We ran r2SCAN+rVV10 on RbKH2Br4 in I422 and found that its field gradient Vzz (Br) is 26.5 ×10²¹ V/m², its field gradient's asymmetry (Br) is 0.10, its quadrupole coupling size (Br) is 198 MHz and its highest NQR line (Br) is 99.2 MHz.

When chalcopyrite ZnSnAs2 (under uniaxial strain of -2.4% in the [001] direction, other dimensions fixed) is calculated with DFT (PBEsol), the lowest optical phonon at the zone centre (negative if imaginary) is 55.41 cm⁻¹.